Task: estimate the r2SCAN result for MnPd6Au (P4/mmm).
Answer: density of states at the Fermi level with spin-orbit coupling 0.91 per eV per atom

Q: What does r2SCAN give for a neutral vacancy on the Pr sublattice (V_Pr) in PrCd₂ (P6/mmm, hexagonal) (Pr-rich regime)?
A: The formation energy of the unrelaxed defect is 2.27 eV.

Task: estimate the r2SCAN result for BaSP2O8 (C2/m).
Answer: formation energy -2.06 eV atom⁻¹

Task: estimate the r2SCAN result for Ta₂NbW (P4/mmm, tetragonal).
Answer: bare conduction-electron plasma energy E_p 7.99 eV, minimum Drude plasma frequency over polarization directions 7.54 eV, energy of the lowest plasmon mode 23.04 eV, plasmonic quality factor −ε_1/ε_2 at 633 nm 0.16, α_s (opaque sample) 34 % and T_lum (film thickness 10 nm) 27 %

Task: estimate the r²SCAN+U result for CsBaPuBr₆ (P3̄1c, trigonal).
Answer: magnitude of C_Q(Ba) 23.5 MHz, frequency of the uppermost Ba NQR line 11.8 MHz, EFG V_zz (Br) 7.90 ×10²¹ V/m², bromine electric field gradient (EFG) asymmetry parameter 0.67, magnitude of C_Q(Br) 59.0 MHz and frequency of the uppermost Br NQR line 31.6 MHz

Task: estimate the r2SCAN result for Na₃Y₂ScS₆ (C2/m, monoclinic).
Answer: computed energy gap 2.45 eV

Q: What does r2SCAN give for K2(H6TeO6)(SeO4) (C2/c)?
A: The first-order pressure coefficient of the electronic gap is 61.5 meV/GPa, the computed change in band gap per unit volumetric strain is -1.60 eV, the computed derivative of the smallest direct gap with respect to ln V is -2.39 eV and the inverse volume compressibility is 26.0 GPa.

Q: What does r2SCAN give for Sc₆In₂N (Fm3̄m, cubic)?
A: The density of states N(E) averaged over approximately E_F ± 0.2 eV is 0.991 states/eV per atom.

Q: What does r2SCAN give for Cu₂Si₂AsP₃ (C2, monoclinic) (temperature: 300 K)?
A: The median phonon MFP for thermal transport is 100 nm, the median v_g (heat carriers) is 3.0 km/s and the median relaxation time τ of the heat carriers is 31 ps.

Q: What does r²SCAN+rVV10 give for amorphous Ge23Se39Te38 (remark: a learned potential made the glass)?
A: The dens. is 4.787 g cm⁻³, the Young's modulus (Y) is 16.892 GPa, the mean coordination is 2.513, the mean bond length ⟨d⟩ is 2.521 Å and the energy of formation is -0.067 eV atom⁻¹.

Q: What does r2SCAN give for Na₂Ho₂B₂TeO₁₀ (P2₁/c, monoclinic)?
A: The band center of the strongest IR absorption is 1379 1/cm, the IR intensity of the most intense mode is 2890 km/mol, the total intensity of the IR-active modes is 12595 km/mol and the max. polar LO freq. is 1466 1/cm.

Task: estimate the r²SCAN with spin–orbit coupling result for p-type transport in Ba₃Co(CN)₃ (P6₃/m, hexagonal) (remark: The undoped crystal's own electrons and holes change the coefficient by 10 μV/K or more up to 10¹⁸ per cm³ at 600 K and up to 10¹⁹ at 900 K, and the second set's often at heavier doping and lower temperature too. Those values hang on the gap, and on giving electrons and holes the same relaxation time. r2SCAN usually makes a gap too narrow. HSE06 gives these bands a gap of 1.18 eV).
Answer: highest power factor normalised by the relaxation time at 300 K 18 ×10¹⁰ W/(m K² s), highest power factor normalised by the relaxation time at 600 K 28 ×10¹⁰ W/(m K² s) and highest power factor normalised by the relaxation time at 900 K 32 ×10¹⁰ W/(m K² s)

Q: What does r2SCAN give for CrRu₅ (Cm, monoclinic)?
A: The C46 is 4.4 GPa.

Q: What does r²SCAN+rVV10 give for Pm-3m CoGa(110) on Fm-3m PbPo(110)?
A: The minimum atom–atom distance between film and substrate is 2.67 Å and the interface dipole Δ is 0.82 eV.

Task: estimate the r²SCAN with HSE06 band edges result for Mg at the Sc position (Mg_Sc) in Sc₂(CN₂)₃ (scandium carbodiimide) (R3̄c, rhombohedral) (remark: further charges may be stable).
Answer: full width at half maximum of the emission band at 300 K for electron capture at charge 0 0.56 eV

Task: estimate the r²SCAN+rVV10 result for YGe(010) on a gold(111) substrate.
Answer: ideal work of separation 2.34 J/m2, minimum atom–atom distance between film and substrate 2.71 Å and Φ(YGe) − Φ(Au) -2.53 eV